[r²SCAN] rubidium copper oxide (RbCuO₂) (C2/c), (100) face, 12.7 Å thick film: average nearest-neighbor distance ⟨d_NN⟩ = 2.053 Å, slab thickness between the outermost nuclei = 11.18 Å, minimum interatomic distance = 1.813 Å
[r²SCAN] intermetallic Ni₃AgSn₃ (Cm), with the lattice vectors of Ni₃CuSn₃: average nearest-neighbor distance ⟨d_NN⟩ = 2.514 Å, mean bond length between the Ag site and its 9 nearest neighbours = 2.752 Å
[HSE] LaCuOSe (P4/nmm), with the lattice vectors of LaCuOTe: average nearest-neighbor distance ⟨d_NN⟩ = 2.510 Å, mean bond length between the Se site and its 4 nearest neighbours = 2.606 Å
[HSE] lead zinc tin sulfide (Pb₃ZnSnS₅) (R3m), with the lattice vectors of Pb₃CdSnS₅: average nearest-neighbor distance ⟨d_NN⟩ = 2.770 Å, mean bond length between the Zn site and its 6 nearest neighbours = 2.737 Å
[r²SCAN] intermetallic V₃Cr (Immm), (010) face, 6.2 Å thick film: average nearest-neighbor distance ⟨d_NN⟩ = 2.468 Å, slab thickness between the outermost nuclei = 4.148 Å, minimum interatomic distance = 2.453 Å
[r2SCAN+rVV10] GaBNSb (P3m1), with the lattice vectors of AlBNSb: average nearest-neighbor distance ⟨d_NN⟩ = 1.977 Å, Ga-site bond distance averaged over the first neighbor shell = 2.737 Å
[r²SCAN] copper germanide (Cu₃Ge) (Pm-3m), (311) face, 6.6 Å thick film: average nearest-neighbor distance ⟨d_NN⟩ = 2.442 Å, slab thickness between the outermost nuclei = 5.258 Å, minimum interatomic distance = 2.400 Å
[r²SCAN] intermetallic V₂W (P-3m1), (10-10) face, 7.3 Å thick film: average nearest-neighbor distance ⟨d_NN⟩ = 2.439 Å, slab thickness between the outermost nuclei = 5.803 Å, minimum interatomic distance = 2.361 Å